First-principles data

[a learned potential, harmonic, at constant volume, without any electrons' part, on a structure that the potential relaxed and DFT didn't] hexagonal hafnium tantalum nitride (HfTaN₂) (space group P6₃/mmc): harmonic heat capacity at 298 K by a learned potential = 77.2 J/(mol K)
[PET-MAD, harmonic, at constant volume, on a structure that the potential relaxed and DFT didn't] tetragonal vanadium copper silicide (VCuSi₂) (space group P4/nmm): harmonic heat capacity at 298 K by a learned potential = 86.4 J/(mol K)
[a learned potential, harmonic, at constant volume, without any electrons' part, on a structure that the potential relaxed and DFT didn't] orthorhombic Ti₂Cu₂Gd₂Ba₂O₁₁ (space group Pmc2₁): harmonic heat capacity at 298 K by a learned potential = 380 J/(mol K)
[PET-MAD, harmonic, at constant volume, on a structure that the potential relaxed and DFT didn't] orthorhombic Ca₂OSe (space group Pmmn): harmonic heat capacity at 298 K by a learned potential = 89.2 J/(mol K)
[a learned potential, harmonic, at constant volume, without any electrons' part, on a structure that the potential relaxed and DFT didn't] rhombohedral lithium calcium tin telluride (Li₂CaSn₂Te₄) (space group R3̄m), element: Sn: harmonic heat capacity at 298 K by a learned potential = 213.3 J/(mol K)
[a learned potential, harmonic, at constant volume, on a structure that the potential relaxed and DFT didn't] tetragonal Mo₃Sc₂GeB₂ (space group I4̄2m), element: Ge: harmonic heat capacity at 298 K by a learned potential = 164.8 J/(mol K)
[a learned potential, harmonic, at constant volume, without any electrons' part, on a structure that the potential relaxed and DFT didn't] Ba6Hf5TiO18 (space group P4/mmm): harmonic heat capacity at 298 K by a learned potential = 618 J/(mol K)
[PET-OMat, harmonic, at constant volume, on a structure that the potential relaxed and DFT didn't] trigonal lithium holmium cadmium phosphide (LiHoCdP₂) (space group P3m1): harmonic heat capacity at 298 K by a learned potential = 113.5 J/(mol K)
[a learned potential, harmonic, at constant volume, on a structure that the potential relaxed and DFT didn't] orthorhombic tantalum rhenium boride (TaReB) (space group Pmma): harmonic heat capacity at 298 K by a learned potential = 62.1 J/(mol K)
[PET-MAD, harmonic, at constant volume, on a structure that the potential relaxed and DFT didn't] AgTiNbO5 (space group C2/m): harmonic heat capacity at 298 K by a learned potential = 155.2 J/(mol K)
[PET-OMat, harmonic, at constant volume, on a structure that the potential relaxed and DFT didn't] monoclinic gadolinium zirconium oxide (GdZrO₄) (space group C2/m): harmonic heat capacity at 298 K by a learned potential = 118.8 J/(mol K)
[a learned potential, harmonic, at constant volume, without any electrons' part, on a structure that the potential relaxed and DFT didn't] BaCdF4 (space group Cmc21): harmonic heat capacity at 298 K by a learned potential = 135.6 J/(mol K)
[a learned potential, harmonic, at constant volume, without any electrons' part, on a structure that the potential relaxed and DFT didn't] Zr2N (space group P42/mnm): harmonic heat capacity at 298 K by a learned potential = 62.1 J/(mol K)
[a learned potential, harmonic, at constant volume, on a structure that the potential relaxed and DFT didn't] orthorhombic Au (space group Cmcm): harmonic heat capacity at 298 K by a learned potential = 24.4 J/(mol K) [lab value: Au (Fm-3m): heat capacity 25.4 J/(mol K) (bulk)]
[PET-OMat, harmonic, at constant volume, on a structure that the potential relaxed and DFT didn't] orthorhombic barium chromium ruthenium oxide (BaCr₂RuO₆) (space group Cmcm): harmonic heat capacity at 298 K by a learned potential = 195 J/(mol K)
[PET-MAD, harmonic, at constant volume, on a structure that the potential relaxed and DFT didn't] Ba2PtSiO6 (space group Ima2): harmonic heat capacity at 298 K by a learned potential = 188 J/(mol K)